[r2SCAN+rVV10] Mn2Se3 (space group R-3m): energy above hull = 34 meV/atom, cohesive energy = 3.76 eV/atom, states at Fermi level = 0.23 per eV per atom, unenhanced Sommerfeld coefficient = 2.70 mJ/(mol K²), density = 5.55 g/cm³
[DFT-r2SCAN] Sr3RhRu2O9 (space group P-3m1): energy above hull = 36 meV/atom, cohesive energy = 5.23 eV/atom, states at Fermi level = 0.20 per eV per atom, unenhanced Sommerfeld coefficient = 6.9 mJ/(mol K²), density = 6.41 g/cm³
[DFT-r2SCAN] SrRh3Si2 (space group P6/mmm): energy above hull = 24 meV/atom, cohesive energy = 5.51 eV/atom, states at Fermi level = 0.30 per eV per atom, unenhanced Sommerfeld coefficient = 4.20 mJ/(mol K²), density = 7.52 g/cm³
[DFT-r2SCAN] LaMgPt2Si2 (space group P-3m1): energy above hull = 27 meV/atom, cohesive energy = 5.41 eV/atom, states at Fermi level = 0.44 per eV per atom, unenhanced Sommerfeld coefficient = 6.30 mJ/(mol K²), density = 9.00 g/cm³, formation energy with spin-orbit coupling = -1.008 eV/atom
[r2SCAN+U+rVV10] K2AgCuCl6 (space group C2/m): energy above hull = 21 meV/atom, states at Fermi level = 0.13 per eV per atom, unenhanced Sommerfeld coefficient = 3.1 mJ/(mol K²), density = 3.21 g/cm³
[DFT-r2SCAN] BaGa7 (space group C2/m): energy above hull = 107 meV/atom, cohesive energy = 2.95 eV/atom, states at Fermi level = 0.25 per eV per atom, unenhanced Sommerfeld coefficient = 4.72 mJ/(mol K²), density = 5.97 g/cm³
[DFT-r2SCAN] ZrRu6Al5 (space group Immm): energy above hull = 4 meV/atom, cohesive energy = 5.84 eV/atom, states at Fermi level = 0.79 per eV per atom, unenhanced Sommerfeld coefficient = 22.3 mJ/(mol K²), density = 8.25 g/cm³
[DFT-r2SCAN] InHfS2 (space group R-3m): energy above hull = 49 meV/atom, cohesive energy = 4.97 eV/atom, states at Fermi level = 0.40 per eV per atom, unenhanced Sommerfeld coefficient = 3.72 mJ/(mol K²), density = 6.04 g/cm³, formation energy with spin-orbit coupling = -1.301 eV/atom
[r2SCAN+U] EuNiB3O7 (space group Cmme): energy above hull = 0.0 meV/atom, states at Fermi level = 0.22 per eV per atom, unenhanced Sommerfeld coefficient = 6.1 mJ/(mol K²), density = 5.55 g/cm³
[DFT-r2SCAN] Y4AuC2S (space group P-6m2): energy above hull = 57 meV/atom, cohesive energy = 5.83 eV/atom, states at Fermi level = 0.39 per eV per atom, unenhanced Sommerfeld coefficient = 7.44 mJ/(mol K²), density = 6.37 g/cm³, formation energy with spin-orbit coupling = -1.069 eV/atom
[DFT-r2SCAN] USiAsO (space group Pmmn): energy above hull = 300 meV/atom, cohesive energy = 5.39 eV/atom, states at Fermi level = 0.30 per eV per atom, unenhanced Sommerfeld coefficient = 2.80 mJ/(mol K²), density = 8.10 g/cm³, formation energy with spin-orbit coupling = -1.439 eV/atom
[DFT-r2SCAN] Mg3Ga4Ge2 (space group P-62m): energy above hull = 100 meV/atom, cohesive energy = 2.77 eV/atom, states at Fermi level = 0.33 per eV per atom, unenhanced Sommerfeld coefficient = 7.11 mJ/(mol K²), density = 4.92 g/cm³
[DFT-r2SCAN] Pd5CdSe (space group P4/mmm): energy above hull = 0.0 meV/atom, cohesive energy = 3.76 eV/atom, states at Fermi level = 0.34 per eV per atom, unenhanced Sommerfeld coefficient = 5.60 mJ/(mol K²), density = 10.47 g/cm³
[DFT-r2SCAN] Sr2HoReO6 (space group Fm-3m): energy above hull = 52 meV/atom, states at Fermi level = 0.34 per eV per atom, unenhanced Sommerfeld coefficient = 8.0 mJ/(mol K²), density = 7.37 g/cm³, net moment without 4f moments = 2 μB per formula unit, formation energy with spin-orbit coupling = -2.877 eV/atom
[DFT-r2SCAN] CrNi6Rh (space group P-6m2): energy above hull = 73 meV/atom, cohesive energy = 4.57 eV/atom, states at Fermi level = 1.05 per eV per atom, unenhanced Sommerfeld coefficient = 19.76 mJ/(mol K²), density = 9.23 g/cm³
[DFT-r2SCAN] FeNi14Ru (space group Amm2): energy above hull = 64 meV/atom, cohesive energy = 4.73 eV/atom, states at Fermi level = 1.02 per eV per atom, unenhanced Sommerfeld coefficient = 38.7 mJ/(mol K²), density = 9.32 g/cm³
[r2SCAN+rVV10] Rb6NbP4 (space group P6_3mc): energy above hull = 34 meV/atom, cohesive energy = 2.90 eV/atom, states at Fermi level = 1.00 per eV per atom, unenhanced Sommerfeld coefficient = 25.9 mJ/(mol K²), density = 3.08 g/cm³
[r2SCAN+rVV10] AgTeSe3 (space group C2/m): energy above hull = 76 meV/atom, cohesive energy = 2.74 eV/atom, states at Fermi level = 0.06 per eV per atom, unenhanced Sommerfeld coefficient = 0.75 mJ/(mol K²), density = 6.17 g/cm³, formation energy with spin-orbit coupling = 0.020 eV/atom
[DFT-r2SCAN] La2Mg6Ga3 (space group P-62m): energy above hull = 76 meV/atom, cohesive energy = 2.74 eV/atom, states at Fermi level = 0.53 per eV per atom, unenhanced Sommerfeld coefficient = 13.8 mJ/(mol K²), density = 3.93 g/cm³
[DFT-r2SCAN] D022 titanium trialuminide (TiAl3): energy above hull = 10 meV/atom, cohesive energy = 4.30 eV/atom, states at Fermi level = 0.39 per eV per atom, unenhanced Sommerfeld coefficient = 3.72 mJ/(mol K²), density = 3.42 g/cm³; vs expt.: density = 3.35 g/cm³
[DFT-r2SCAN] Tl2GaF8 (space group C2/m): energy above hull = 66 meV/atom, cohesive energy = 3.55 eV/atom, states at Fermi level = 0.11 per eV per atom, unenhanced Sommerfeld coefficient = 2.8 mJ/(mol K²), density = 7.13 g/cm³, formation energy with spin-orbit coupling = -2.249 eV/atom
[DFT-r2SCAN] Ti2MnFeIr2Al2 (space group P-4m2): energy above hull = 18 meV/atom, cohesive energy = 5.59 eV/atom, states at Fermi level = 0.49 per eV per atom, unenhanced Sommerfeld coefficient = 9.28 mJ/(mol K²), density = 9.61 g/cm³, formation energy with spin-orbit coupling = -0.744 eV/atom
[DFT-r2SCAN] Hf2Pd3CuAl2 (space group P3m1): energy above hull = 13 meV/atom, cohesive energy = 5.23 eV/atom, states at Fermi level = 0.35 per eV per atom, unenhanced Sommerfeld coefficient = 6.56 mJ/(mol K²), density = 10.03 g/cm³, formation energy with spin-orbit coupling = -0.717 eV/atom
[DFT-r2SCAN] W6MoCr (space group P4/mmm): energy above hull = 73 meV/atom, cohesive energy = 7.04 eV/atom, states at Fermi level = 0.50 per eV per atom, unenhanced Sommerfeld coefficient = 9.44 mJ/(mol K²), density = 16.88 g/cm³, formation energy with spin-orbit coupling = 0.079 eV/atom